According to r2SCAN with HSE06 band edges, Cr on Li's site in Li4InAsO6 in C2 (site 2a at 0 0.67 0) has a number of unpaired electrons in the +4 charge state of 1, a number of unpaired electrons in the +3 charge state of 2, a number of unpaired electrons in the +2 charge state of 3, a number of unpaired electrons in the +1 charge state of 4, a number of unpaired electrons in the 0 charge state of 3 and a number of unpaired electrons in the -3 charge state of 2. According to r2SCAN with HSE06 band edges, Ni replacing Al in La<sub>3</sub>BeAlS<sub>7</sub> in P6<sub>3</sub> has a number of unpaired electrons in the +1 charge state of 0.00, a number of unpaired electrons in the 0 charge state of 1, a number of unpaired electrons in the -1 charge state of 2 and a number of unpaired electrons in the -3 charge state of 0.00. At the r2SCAN+rVV10 with HSE06 band edges level, N on Te's site in AuAlTe2 in P42/m shows a number of unpaired electrons in the +1 charge state of 0.00, a number of unpaired electrons in the 0 charge state of 1 and a number of unpaired electrons in the -1 charge state of 0.00. According to r2SCAN+rVV10 with HSE06 band edges, K vacancy in K2AgAs3Se6 in P21/c (site 4e at 0.08 0.12 0.24) has a number of unpaired electrons in the 0 charge state of 1 and a number of unpaired electrons in the -1 charge state of 0.00. According to r2SCAN+rVV10 with HSE06 band edges, In on Cd's site in CsYCdSe3 in Cmcm has a number of unpaired electrons in the +1 charge state of 0.00, a number of unpaired electrons in the 0 charge state of 1 and a number of unpaired electrons in the -1 charge state of 0.00. According to r2SCAN+rVV10 with HSE06 band edges, Pb on Tl's site in Tl2SiS3 in P-1 (site 2i at 0.31 0.26 0.61) has a number of unpaired electrons in the +1 charge state of 0.00, a number of unpaired electrons in the 0 charge state of 1 and a number of unpaired electrons in the -1 charge state of 0.00. At the r2SCAN+rVV10 with HSE06 band edges level, Mn replacing Cu in Cu<sub>2</sub>HgSiTe<sub>2</sub>Se<sub>2</sub> in C2 (remark: further charges may be stable) shows a number of unpaired electrons in the +1 charge state of 5. According to r2SCAN with HSE06 band edges, S replacing O in magnesite (magnesium carbonate) in R-3c (remark: further charges may be stable) has a number of unpaired electrons in the +2 charge state of 0.00, a number of unpaired electrons in the +1 charge state of 1 and a number of unpaired electrons in the 0 charge state of 0.00. According to r2SCAN+rVV10 with HSE06 band edges, F replacing Se in Cs<sub>2</sub>Ac<sub>2</sub>ZrSe<sub>6</sub> in C2/m (Wyckoff 8j, x = 0.21, y = 0.15, z = 0.69) (remark: further charges may be stable) has a number of unpaired electrons in the +1 charge state of 0.00 and a number of unpaired electrons in the 0 charge state of 1. According to r2SCAN with HSE06 band edges, In on W's site in CuInW2O8 in C2/c (remark: further charges may be stable) has a number of unpaired electrons in the -2 charge state of 1 and a number of unpaired electrons in the -3 charge state of 0.00. According to r2SCAN with HSE06 band edges, Eu replacing Sr in Sr<sub>2</sub>ZnN<sub>2</sub> in I4/mmm (remark: further charges may be stable) has a number of unpaired electrons in the +1 charge state of 6 and a number of unpaired electrons in the 0 charge state of 7. At the r2SCAN+rVV10 with HSE06 band edges level, an Ag antisite on the Ca site in CaAcAgTe<sub>3</sub> in P2<sub>1</sub>/m (remark: further charges may be stable) shows a number of unpaired electrons in the 0 charge state of 1 and a number of unpaired electrons in the -1 charge state of 0.00. At the r2SCAN+rVV10 with HSE06 band edges level, C replacing Sb in hexagonal antiperovskite Ba<sub>3</sub>SbN in P6<sub>3</sub>/mmc shows a number of unpaired electrons in the +2 charge state of 3, a number of unpaired electrons in the +1 charge state of 2, a number of unpaired electrons in the 0 charge state of 1 and a number of unpaired electrons in the -1 charge state of 0.00. According to r2SCAN with HSE06 band edges, a Si vacancy in Cu<sub>2</sub>MgSiS<sub>4</sub> in Pmn2<sub>1</sub> has a number of unpaired electrons in the -4 charge state of 0.00. At the r2SCAN+rVV10 with HSE06 band edges level, Ni on Sn's site in BeCdSn2As4 in I-4 (site 2d at 0 0.5 0.75) shows a number of unpaired electrons in the 0 charge state of 0.00 and a number of unpaired electrons in the -2 charge state of 2. According to r2SCAN with HSE06 band edges, a Cd vacancy in Mg<sub>4</sub>CdS<sub>5</sub> in I-4m2 has a number of unpaired electrons in the +4 charge state of 0.00, a number of unpaired electrons in the +3 charge state of 1, a number of unpaired electrons in the +2 charge state of 0.00, a number of unpaired electrons in the -1 charge state of 1 and a number of unpaired electrons in the -2 charge state of 0.00. According to r2SCAN with HSE06 band edges, interstitial O in LiNbO3-type ZnGeO3 in R3c has a number of unpaired electrons in the +2 charge state of 0.00, a number of unpaired electrons in the +1 charge state of 1, a number of unpaired electrons in the 0 charge state of 0.00 and a number of unpaired electrons in the -2 charge state of 0.00. According to r2SCAN with HSE06 band edges, an Al vacancy in Cu<sub>2</sub>Al<sub>2</sub>TeS<sub>3</sub> in C2 has a number of unpaired electrons in the 0 charge state of 1, a number of unpaired electrons in the -1 charge state of 0.00 and a number of unpaired electrons in the -3 charge state of 0.00. According to r2SCAN with HSE06 band edges, a Zn antisite on the Bi site in Bi<sub>6</sub>ZnO<sub>7</sub>(PO<sub>4</sub>)<sub>2</sub> in C2 (on the 4c site with fractional coordinates (0.03, 0.54, 0.74)) has a number of unpaired electrons in the +2 charge state of 1, a number of unpaired electrons in the +1 charge state of 0.00 and a number of unpaired electrons in the -1 charge state of 0.00. According to r2SCAN with HSE06 band edges, a F self-interstitial in ZnPdF<sub>6</sub> in R-3 has a number of unpaired electrons in the 0 charge state of 1 and a number of unpaired electrons in the -1 charge state of 0.00. According to r2SCAN with HSE06 band edges, a K antisite on the Zn site in K<sub>3</sub>Zn<sub>2</sub>F<sub>7</sub> in I4/mmm (remark: further charges may be stable) has a number of unpaired electrons in the 0 charge state of 1 and a number of unpaired electrons in the -1 charge state of 0.00. According to r2SCAN with HSE06 band edges, vanadium replacing Sn in Cu<sub>6</sub>Zn<sub>3</sub>Sn<sub>3</sub>Se<sub>4</sub>S<sub>8</sub> in Cm (on the 2a site, fractional coordinates 0.67, 0, 0.84) has a number of unpaired electrons in the +1 charge state of 0.00, a number of unpaired electrons in the 0 charge state of 1 and a number of unpaired electrons in the -1 charge state of 2. At the r2SCAN with HSE06 band edges level, interstitial As in zircon-type YAsO4 in I41/amd shows a number of unpaired electrons in the -3 charge state of 0.00. According to r2SCAN with HSE06 band edges, Eu on Cu's site in CuNbS3 in Pnma (remark: further charges may be stable) has a number of unpaired electrons in the +1 charge state of 7. According to r2SCAN with HSE06 band edges, a Fe vacancy in FePS in P2<sub>1</sub>/c (remark: further charges may be stable) has a number of unpaired electrons in the +3 charge state of 1, a number of unpaired electrons in the +2 charge state of 0.00, a number of unpaired electrons in the +1 charge state of 1 and a number of unpaired electrons in the 0 charge state of 2. According to r2SCAN with HSE06 band edges, Al replacing Si in CaZnSi<sub>2</sub>O<sub>6</sub> clinopyroxene has a number of unpaired electrons in the +2 charge state of 1, a number of unpaired electrons in the +1 charge state of 0.00, a number of unpaired electrons in the 0 charge state of 1 and a number of unpaired electrons in the -1 charge state of 0.00. According to r2SCAN with HSE06 band edges, Zr replacing Y in Y<sub>2</sub>OS<sub>2</sub> in P2<sub>1</sub>/c (site multiplicity 4, Wyckoff letter e, coordinates 0.08 0.14 0.32) (remark: further charges may be stable) has a number of unpaired electrons in the +1 charge state of 0.00 and a number of unpaired electrons in the 0 charge state of 1. At the r2SCAN with HSE06 band edges level, a Zr self-interstitial in Hf<sub>3</sub>ZrO<sub>8</sub> in I-42m (remark: further charges may be stable) shows a number of unpaired electrons in the +4 charge state of 0.00, a number of unpaired electrons in the +3 charge state of 1, a number of unpaired electrons in the +2 charge state of 0.00, a number of unpaired electrons in the +1 charge state of 1 and a number of unpaired electrons in the 0 charge state of 0.00. At the r2SCAN+rVV10 with HSE06 band edges level, Br replacing Se in Ba<sub>3</sub>P<sub>2</sub>Se<sub>8</sub> in P2<sub>1</sub>/c (site multiplicity 4, Wyckoff letter e, coordinates 0.12 0.55 0.15) shows a number of unpaired electrons in the +1 charge state of 0.00, a number of unpaired electrons in the 0 charge state of 1 and a number of unpaired electrons in the -1 charge state of 0.00. At the r2SCAN with HSE06 band edges level, Cr replacing Ga in Ga<sub>8</sub>SbAs<sub>7</sub> in F-43m (site multiplicity 16, Wyckoff letter e, coordinates 0.13 0.13 0.13) shows a number of unpaired electrons in the 0 charge state of 3 and a number of unpaired electrons in the -1 charge state of 4. At the r2SCAN with HSE06 band edges level, a Sr vacancy in SrBe<sub>2</sub>N<sub>2</sub> in I4/mcm (remark: further charges may be stable) shows a number of unpaired electrons in the -1 charge state of 1 and a number of unpaired electrons in the -2 charge state of 0.00. At the r2SCAN with HSE06 band edges level, an O self-interstitial in monoclinic indium orthoniobate (remark: further charges may be stable) shows a number of unpaired electrons in the +2 charge state of 0.00, a number of unpaired electrons in the +1 charge state of 1, a number of unpaired electrons in the 0 charge state of 0.00 and a number of unpaired electrons in the -2 charge state of 0.00.